r2SCAN+rVV10 run on Ca3HgTe3Se (Pm-3m) finished: net magnetic moment = 0.00 μB per formula unit